Simulation summary

silver bifluoride [Pa$\bar{3}$] was studied in r2SCAN, where its mass per unit volume equals 4.79 g/cm3, its energy above the convex hull of competing phases equals 35 meV/atom and its cohesive energy E$_{c}$ equals 3.13 eV per atom. ErSi on GaAs(110) was studied in r²SCAN with HSE06 band edges (remark: this method failed a lab check: a barrier's change between two contacts on one III–V crystal; this method failed a lab check: a barrier's change between two nitrides or other such compounds on Si or Ge; 4f levels left out), where its Schottky barrier Φ$_{n}$ equals 0.55 eV and its Schottky barrier Φ$_{p}$ equals 0.68 eV. La4Cu2Au5 [P2/m] was studied in r2SCAN, where its average Bader volume of La equals 22.2 Å3, its average Bader volume of Cu equals 18.9 Å3 and its average Bader volume of Au equals 28.0 Å3. Within r2SCAN, F_i at the AlAs/GaAs(001) heterointerface (1.56×10¹⁴ per cm²) is found to have an E$_{seg}$ (relative to bulk GaAs) of -0.80 eV, an E$_{seg}$ (relative to bulk AlAs) of -0.12 eV and an energy change on moving the impurity from the interior of GaAs to the interior of AlAs of -0.68 eV.